First-principles data

We ran optB88-vdW on Ge2LaNiSi (I4mm) and found that its cell volume is 187.0 Å³ and its number of formula units Z is 2.